First-principles data

Calculations on Sr₄CdS₅ [I4/m] with DFT-r2SCAN yield a hole mass (harmonic mean over directions) of 0.622 m_e.
With DFT (LDA), we obtain for a 2D slab of LiScI₄ [C2/m] (2-layer) (remark: doubtful) a hole mass (harmonic mean over directions) of 0.527 m_e.
Calculations on KPH [P1] (ε_[100] = -1.5%, uniaxial) with vdW-DF2 (remark: doubtful) yield a hole mass (harmonic mean over directions) of 1.668 m_e.
With DFT (LDA), we obtain for TiSi₂C₃ [P3m1] a hole mass (harmonic mean over directions) of 0.709 m_e.
With r2SCAN+D3(BJ), we obtain for Se2PtS6 [C2/m] (remark: doubtful) a hole mass (harmonic mean over directions) of 0.813 m_e.
With DFT-r2SCAN, we obtain for Rb₂BeCdAs₂ [P-4m2] a hole mass (harmonic mean over directions) of 0.427 m_e.
Calculations on K₃Nb₂BiO₉ [P-3m1] with DFT-PBEsol (remark: doubtful) yield a hole mass (harmonic mean over directions) of 1.394 m_e.
With DFT (LDA), we obtain for C₁₄H₆Br₂O₂ [P-1] (at 8 GPa) (remark: doubtful) a hole mass (harmonic mean over directions) of 3.020 m_e.
With r2SCAN+D3(BJ)-ATM+SOC, we obtain for CsAg₂F₃ [Immm] a hole mass (harmonic mean over directions) of 2.061 m_e.
With SCAN, we obtain for BiNbO₄ [C2/c] a hole mass (harmonic mean over directions) of 0.724 m_e.
With DFT-r2SCAN, we obtain for Ba2La2O2Se2S [C2/m] (remark: doubtful) a hole mass (harmonic mean over directions) of 1.432 m_e.
Calculations on C₂H₈MnN₂O₄Te₂ [P2₁/c] (at 8 GPa) with r2SCAN+rVV10 yield a hole mass (harmonic mean over directions) of 0.715 m_e and a largest spin moment on one atom of 4.227 μB.
With DFT-PBEsol, we obtain for LuAgTeSe [P2/m] a hole mass (harmonic mean over directions) of 0.153 m_e.
Calculations on Na₄Sn₂Se₃STe₂ [P1] with DFT-HSE06 (remark: doubtful) yield a hole mass (harmonic mean over directions) of 0.689 m_e.
Calculations on Rb₄NaInLi₂Te₄ [I-42m] with optB86b-vdW yield a hole mass (harmonic mean over directions) of 0.637 m_e.
With TPSS, we obtain for SrSO₃ [P2₁/m] a hole mass (harmonic mean over directions) of 2.352 m_e.
With rev-vdW-DF2, we obtain for BaSrBi₄O₈ [Cm] (remark: doubtful) a hole mass (harmonic mean over directions) of 2.388 m_e.
With DFT-r2SCAN, we obtain for Sr₂NbN₃ [C2/c] a hole mass (harmonic mean over directions) of 1.967 m_e.
Calculations on SrMg3PbN4 [Cm] (+3% uniaxial strain along [001]) with DFT-r2SCAN (remark: doubtful) yield a hole mass (harmonic mean over directions) of 0.615 m_e.
With DFT (LDA), we obtain for Sc2BiSbS6 [Cm] a hole mass (harmonic mean over directions) of 0.763 m_e.
With DFT-PBEsol, we obtain for Cd2As2O7 [P-1] a hole mass (harmonic mean over directions) of 1.741 m_e.
With rMGGAC, we obtain for PdPtSe2O6 [P-1] a hole mass (harmonic mean over directions) of 2.358 m_e.
Calculations on Rb₂K₂Ag₂AsP [Pm] with N12 yield a hole mass (harmonic mean over directions) of 2.416 m_e, a shear modulus (Hill average) of 9.96 GPa, a Young's modulus (Hill average) of 25.65 GPa, a highest zone-centre vibration of the computed cell of 292.9 cm⁻¹, an energy of mixing from RbKAgP and RbKAgAs in the P21/m structure of 1.148 meV/atom and a Poisson's ratio (Hill average) of 0.288.
With DFT-r2SCAN, we obtain for CsGeF₃ [P2₁/m] (remark: doubtful: two programs disagree under PBEsol) a hole mass (harmonic mean over directions) of 1.883 m_e.
With PBEsol+D3, we obtain for a 2D slab of InGaSe₂ [C2/m] (1 monolayer) (remark: doubtful) a hole mass (harmonic mean over directions) of 3.768 m_e.
With DFT-r2SCAN, we obtain for RbKCd₂Cl₄Br₂ [I4/mmm] a hole mass (harmonic mean over directions) of 0.554 m_e and a highest zone-centre vibration of the computed cell of 275.7 cm⁻¹.
With DFT-HSE06, we obtain for Mg₆Te₅Se [C2/m] (remark: doubtful) a hole mass (harmonic mean over directions) of 0.534 m_e.
With DFT (LDA), we obtain for Li₂NbVTe₄ [P-6m2] a hole mass (harmonic mean over directions) of 1.254 m_e.
Calculations on Be₂Zn₂STe₃ [R3m] with DFT-PBEsol yield a hole mass (harmonic mean over directions) of 0.289 m_e, a shear modulus (Hill average) of 33.30 GPa, a Young's modulus (Hill average) of 84.32 GPa, an elastic constant C11 of 108.6 GPa and an elastic constant C12 of 35.77 GPa.
Calculations on Si₂₀H₄₆N₂O₂Zn₂ [P-1] with r2SCAN+D3(BJ) (remark: doubtful) yield a hole mass (harmonic mean over directions) of 1.592 m_e.
Calculations on Na₆TeSeH₂ [Fm-3m] with DFT-HSE06 yield a hole mass (harmonic mean over directions) of 0.900 m_e, a shear modulus (Hill average) of 20.58 GPa, a Young's modulus (Hill average) of 50.40 GPa, an energy of mixing from Na3TeH and Na3SeH in the Pm-3m structure of 7.532 meV/atom, a Poisson's ratio (Hill average) of 0.225 and a longitudinal speed of sound in a polycrystal of 4.467 km/s.
Calculations on Pb3MgS4 [P4/mmm] (+1% biaxial strain in the (001) plane) with HLE16 yield a hole mass (harmonic mean over directions) of 0.246 m_e.